Computed values

When Li₄Rh₄PbSi₃ (No. 107) is calculated with PBEsol, the atomic volume is 17 Å3/atom. When C₁₆H₁₃Br₂ClN₂O₃ (No. 4) is calculated with r2SCAN+rVV10, the atomic volume is 11 Å3/atom. We ran r2SCAN+rVV10 on Rb₂TeI₂Br₄ (No. 87) and found that its atomic volume is 37 Å3/atom. We ran r2SCAN+rVV10 on RbPbIrCl₆ (No. 163) and found that its atomic volume is 31 Å3/atom. We ran r2SCAN+rVV10 on Fe₂TaTe₃ (No. 11) and found that its atomic volume is 24 Å3/atom. We ran r2SCAN+U on Ca₄Mn₃O₁₀ (No. 61) and found that its atomic volume is 11 Å3/atom. We ran HSE06 on Ba₂GaO₃Br (No. 129) and found that its atomic volume is 19 Å3/atom. We ran PET-OMat-S (machine-learned potential) on ZrNbC (No. 156) (3 + 3 superlattice) and found that its atomic volume is 16 Å3/atom.